r2SCAN+rVV10 gives amorphous Si76H24 at 2.240 g/cm³ (remark: a learned potential made the glass) a κ_min (Cahill-Pohl, 300 K) of 1.1 W/m·K, a glass-limit thermal conductivity from Cahill's formula for T ≫ ΘD of 1.3 W/m·K, a speed of sound (longitudinal) of 7.15 km/s and a S-wave velocity of 3.98 km/s.
r2SCAN+rVV10 predicts that Si56C44 glass (density 2.342 g/cm³) (remark: a learned potential made the glass) has a κ_min (Cahill-Pohl, 300 K) of 1.3 W/m·K, a glass-limit thermal conductivity from Cahill's formula for T ≫ ΘD of 1.8 W/m·K, a speed of sound (longitudinal) of 8.63 km/s and a S-wave velocity of 5.56 km/s.
r2SCAN+rVV10 predicts that 60TiO2·26.7Nb2O5·6.7Sc2O3·6.7ZrO2 glass (remark: a learned potential made the glass) has a κ_min (Cahill-Pohl, 300 K) of 1.0 W/m·K, a glass-limit thermal conductivity from Cahill's formula for T ≫ ΘD of 1.2 W/m·K, a speed of sound (longitudinal) of 5.61 km/s and a S-wave velocity of 2.99 km/s.
r2SCAN+rVV10 gives La0.6Zr0.4O1.576N0.083 glass (remark: a learned potential made the glass) a κ_min (Cahill-Pohl, 300 K) of 0.79 W/m·K, a glass-limit thermal conductivity from Cahill's formula for T ≫ ΘD of 0.87 W/m·K, a speed of sound (longitudinal) of 4.80 km/s and a S-wave velocity of 2.44 km/s.
r2SCAN+rVV10 predicts that amorphous Sn73In27 oxide (remark: a learned potential made the glass) has a κ_min (Cahill-Pohl, 300 K) of 0.95 W/m·K, a glass-limit thermal conductivity from Cahill's formula for T ≫ ΘD of 1.1 W/m·K, a speed of sound (longitudinal) of 5.17 km/s and a S-wave velocity of 2.63 km/s.
r2SCAN+rVV10 predicts that amorphous Ge22Sb10Se39Te29 (remark: a learned potential made the glass; its conductivities tend to be high) has a κ_min (Cahill-Pohl, 300 K) of 0.24 W/m·K, a glass-limit thermal conductivity from Cahill's formula for T ≫ ΘD of 0.25 W/m·K, a speed of sound (longitudinal) of 2.19 km/s and a S-wave velocity of 1.16 km/s.
r2SCAN+rVV10 predicts that an amorphous solid of 98.0% SnO2, 2.0% Sb2O5 by moles (remark: a learned potential made the glass) has a κ_min (Cahill-Pohl, 300 K) of 0.99 W/m·K, a glass-limit thermal conductivity from Cahill's formula for T ≫ ΘD of 1.1 W/m·K, a speed of sound (longitudinal) of 5.35 km/s and a S-wave velocity of 2.74 km/s.
r2SCAN+rVV10 predicts that B58C8N29H5 glass (at.%, density 2.771 g/cm³) (remark: a learned potential made the glass) has a κ_min (Cahill-Pohl, 300 K) of 1.9 W/m·K, a glass-limit thermal conductivity from Cahill's formula for T ≫ ΘD of 4.5 W/m·K, a speed of sound (longitudinal) of 13.0 km/s and a S-wave velocity of 7.84 km/s.
r2SCAN+rVV10 gives 77.3SiO2·15.3Li2O·7.4Na2O glass (remark: a learned potential made the glass) a κ_min (Cahill-Pohl, 300 K) of 1.1 W/m·K, a glass-limit thermal conductivity from Cahill's formula for T ≫ ΘD of 1.2 W/m·K, a speed of sound (longitudinal) of 5.61 km/s and a S-wave velocity of 3.36 km/s.
r2SCAN+rVV10 gives As45Se35S20 glass (remark: a learned potential made the glass; its conductivities tend to be high) a κ_min (Cahill-Pohl, 300 K) of 0.28 W/m·K, a glass-limit thermal conductivity from Cahill's formula for T ≫ ΘD of 0.29 W/m·K, a speed of sound (longitudinal) of 2.31 km/s and a S-wave velocity of 1.24 km/s.
r2SCAN+rVV10 predicts that 46.8SnO2·30.9SiO2·16ZnO·6.4In2O3 glass (remark: a learned potential made the glass) has a κ_min (Cahill-Pohl, 300 K) of 0.95 W/m·K, a glass-limit thermal conductivity from Cahill's formula for T ≫ ΘD of 1.1 W/m·K, a speed of sound (longitudinal) of 5.07 km/s and a S-wave velocity of 2.68 km/s.
r2SCAN+rVV10 gives Si45C16H39 glass (at.%, density 2.186 g/cm³) (remark: a learned potential made the glass; the alloy has partly unmixed) a κ_min (Cahill-Pohl, 300 K) of 1.3 W/m·K, a glass-limit thermal conductivity from Cahill's formula for T ≫ ΘD of 1.7 W/m·K, a speed of sound (longitudinal) of 7.38 km/s and a S-wave velocity of 3.97 km/s.
r2SCAN+rVV10 gives 42TiO2·58TeO2 glass (remark: a learned potential made the glass) a κ_min (Cahill-Pohl, 300 K) of 0.74 W/m·K, a glass-limit thermal conductivity from Cahill's formula for T ≫ ΘD of 0.79 W/m·K, a speed of sound (longitudinal) of 3.88 km/s and a S-wave velocity of 2.21 km/s.
r2SCAN+rVV10 predicts that Ge28Sb19Te26Se27 glass (remark: a learned potential made the glass; its conductivities tend to be high) has a κ_min (Cahill-Pohl, 300 K) of 0.28 W/m·K, a glass-limit thermal conductivity from Cahill's formula for T ≫ ΘD of 0.29 W/m·K, a speed of sound (longitudinal) of 2.41 km/s and a S-wave velocity of 1.31 km/s.
r2SCAN+rVV10 gives 57.5Al2O3·25.2SiO2·17.3TiO2 glass (remark: a learned potential made the glass) a κ_min (Cahill-Pohl, 300 K) of 1.3 W/m·K, a glass-limit thermal conductivity from Cahill's formula for T ≫ ΘD of 1.7 W/m·K, a speed of sound (longitudinal) of 7.21 km/s and a S-wave velocity of 3.96 km/s.
r2SCAN+rVV10 predicts that Si6As27Te49S18 glass (remark: a learned potential made the glass; its conductivities tend to be high) has a κ_min (Cahill-Pohl, 300 K) of 0.26 W/m·K, a glass-limit thermal conductivity from Cahill's formula for T ≫ ΘD of 0.27 W/m·K, a speed of sound (longitudinal) of 2.30 km/s and a S-wave velocity of 1.25 km/s.
r2SCAN+rVV10 gives B74N8H18 glass (at.%, density 2.446 g/cm³) (remark: a learned potential made the glass; the glass is under strong stress) a κ_min (Cahill-Pohl, 300 K) of 2.0 W/m·K, a glass-limit thermal conductivity from Cahill's formula for T ≫ ΘD of 4.6 W/m·K, a speed of sound (longitudinal) of 12.8 km/s and a S-wave velocity of 7.61 km/s.
r2SCAN+rVV10 gives 62.8SiO2·16.3Al2O3·20.9GeO2 glass (remark: a learned potential made the glass) a κ_min (Cahill-Pohl, 300 K) of 1.0 W/m·K, a glass-limit thermal conductivity from Cahill's formula for T ≫ ΘD of 1.2 W/m·K, a speed of sound (longitudinal) of 5.60 km/s and a S-wave velocity of 3.25 km/s.
r2SCAN+rVV10 predicts that Ge19Sb49Te32 glass (remark: a learned potential made the glass; its conductivities tend to be high) has a κ_min (Cahill-Pohl, 300 K) of 0.30 W/m·K, a glass-limit thermal conductivity from Cahill's formula for T ≫ ΘD of 0.30 W/m·K, a speed of sound (longitudinal) of 2.56 km/s and a S-wave velocity of 1.45 km/s.
r2SCAN+rVV10 predicts that 83.7SiO2·16.3Li2O glass (remark: a learned potential made the glass) has a κ_min (Cahill-Pohl, 300 K) of 1.0 W/m·K, a glass-limit thermal conductivity from Cahill's formula for T ≫ ΘD of 1.2 W/m·K, a speed of sound (longitudinal) of 5.51 km/s and a S-wave velocity of 3.36 km/s.
r2SCAN+rVV10 gives Ag11Se60S29 glass (remark: a learned potential made the glass; its conductivities tend to be high) a κ_min (Cahill-Pohl, 300 K) of 0.29 W/m·K, a glass-limit thermal conductivity from Cahill's formula for T ≫ ΘD of 0.30 W/m·K, a speed of sound (longitudinal) of 2.36 km/s and a S-wave velocity of 1.21 km/s.
r2SCAN+rVV10 gives amorphous Si25As5Se70 (remark: a learned potential made the glass; its conductivities tend to be high) a κ_min (Cahill-Pohl, 300 K) of 0.24 W/m·K, a glass-limit thermal conductivity from Cahill's formula for T ≫ ΘD of 0.24 W/m·K, a speed of sound (longitudinal) of 2.13 km/s and a S-wave velocity of 1.12 km/s.
r2SCAN+rVV10 predicts that 67HfO2·27SiO2·6TiO2 glass (remark: a learned potential made the glass) has a κ_min (Cahill-Pohl, 300 K) of 0.90 W/m·K, a glass-limit thermal conductivity from Cahill's formula for T ≫ ΘD of 0.99 W/m·K, a speed of sound (longitudinal) of 4.68 km/s and a S-wave velocity of 2.52 km/s.
r2SCAN+rVV10 predicts that 78SnO2·22GeO2 glass (remark: a learned potential made the glass) has a κ_min (Cahill-Pohl, 300 K) of 0.93 W/m·K, a glass-limit thermal conductivity from Cahill's formula for T ≫ ΘD of 1.0 W/m·K, a speed of sound (longitudinal) of 4.91 km/s and a S-wave velocity of 2.57 km/s.